Computed values

At the DFT (PBEsol) level, Al1 Ca1 Cu2 S4 (#121) shows a volume of the conventional unit cell (16 atoms) of 290.0 Å³.

At the r2SCAN meta-GGA level, Ag4In4Se5S3 (P1) shows a cell volume (16 atoms) of 427.4 Å³.

According to r2SCAN meta-GGA, Ge2 Mn1 Pd1 (#14) has a unit cell volume of 251.8 Å³ and a number of formula units Z of 4.

According to HSE06 hybrid DFT, Ni1 O6 Sr2 U1 (#225) has a unit-cell volume of 546.3 Å³, a number of formula units Z of 4 and a volume per atom of 13.66 Å³.

According to DFT (PBEsol), Ba2 Cu1 Mo1 Se6 (#87) has a volume of the conventional unit cell of 507.7 Å³ and a number of atoms in the cell of 20.

At the vdW-DF3-opt2 level, Ge1 Ir6 Si1 (#121) shows a unit cell volume (16 atoms) of 225.8 Å³.

According to r2SCAN meta-GGA, L12 YPd₃ (#221) has a conventional cell volume (4 atoms) of 68.87 Å³ and a volume per atom of 17.22 Å³.

According to HSE06+D3, Bi1 Br3 (#176) has a cell volume V of 237.4 Å³, a number of atoms in the cell of 8 and a volume per atom of 29.67 Å³.